Within r2SCAN+rVV10, monolayer phosphorene on TaN(100) (remark: the sheet didn't stay whole) is found to have an interface distance d of 2.50 Å, a WF of the contact of 3.11 eV and a vacuum-level shift ΔE_vac upon sheet adsorption of 1.22 eV.